First-principles data

Al2AuPtSr (P4/nmm) | r²SCAN | resistivity–mean free path product along the worst axis: 27.4 ×10⁻¹⁶ Ω m²
a-In0.68Si0.26Al0.06O1.63 | r2SCAN+rVV10 (remark: a learned potential made the glass) | harmonic cV at 500 K: 0.504 J/(g K) | harmonic cV at 600 K: 0.524 J/(g K)
ordered Hf0.75Zr0.25Zn (P4/mmm) | r²SCAN | hafnium 5d density of states at the Fermi energy per eV per hafnium atom: 0.31 | zirconium 4d density of states at the Fermi energy per eV per zirconium atom: 0.32 | zinc 3d density of states at the Fermi energy per eV per zinc atom: 0.005
Gd2I2Sn (P-3m1) | r2SCAN+rVV10 | interlayer sliding barrier: 1.37 meV Å⁻² | energy barrier for interlayer sliding at the more resistant gap if two exist: 1.37 meV Å⁻²